With DFT (r2SCAN), we obtain for tetragonal RbCuCd(CN)4 (I-4m2) a density of 2.43 g/cm^3, an energy above the convex hull of competing phases of 401 meV atom⁻¹ and an energy of cohesion of 4.77 eV atom⁻¹.